DFT results

## Li<sub>3</sub>NbO<sub>3</sub> (Pmn2<sub>1</sub>)
DFT-r2SCAN results
unit cell volume (Z = 10): 639.1 Å³

## Lu2Pt10AsP (I4/mmm)
PET-MAD-S 1.6 (machine-learned potential) results
conventional cell volume: 460.1 Å³
number of formula units Z: 2

## SnGe4Si (I-4m2)
PET-OMat-S (machine-learned potential) results
unit cell volume (12 atoms): 301.9 Å³

## Mg<sub>2</sub>Br<sub>3</sub>I (P3m1)
vdW-DF-cx results
unit cell volume: 175.4 Å³
number of formula units Z: 1

## Sc2AlN3 (P-3m1)
DFT-PBEsol results
conventional cell volume: 61.42 Å³
number of atoms in the cell: 6

## In5Ga3S8 (P3m1)
r2SCAN+D3(BJ) results
cell volume: 390.9 Å³
number of formula units Z: 1

## Pd5Cu2In2 (P42/mnm)
DFT-r2SCAN results
unit cell volume: 273.8 Å³
number of formula units Z: 2

## VNbO4 (Cmmm)
SevenNet-l3i5 (machine-learned potential) results
unit cell volume (12 atoms): 139.4 Å³

## FrInO<sub>2</sub> (I-42d)
DFT-PBEsol results
cell volume (16 atoms): 340.5 Å³
volume per atom: 21.28 Å³

## cubic BSb
SCAN results
cell volume (Z = 4): 144.6 Å³

## VFeNi2 (P4/mmm)
DFT-PBEsol results
remark: doubtful
cell volume: 43.52 Å³
number of formula units Z: 1

## PbSn<sub>3</sub>S<sub>4</sub> (Cmmm)
SOGGA11 results
unit cell volume: 379.8 Å³
number of atoms in the cell: 16

## HfZrSe<sub>2</sub>Te<sub>2</sub> (P-3m1)
rev-vdW-DF2 results
volume of the conventional unit cell: 330.7 Å³
number of formula units Z: 2

## BaMgTl3 (I-4m2)
MACE-MPA-0 (machine-learned potential) results
unit cell volume (Z = 2): 330.1 Å³

## AlAsBr<sub>6</sub> (C2/m)
r2SCAN+rVV10 results
cell volume: 1024 Å³
number of formula units Z: 4
volume per atom: 31.99 Å³

## HfTi<sub>3</sub>Se<sub>8</sub> (P-43m)
PET-OMAD-S (machine-learned potential) results
cell volume V: 253.7 Å³
number of formula units Z: 1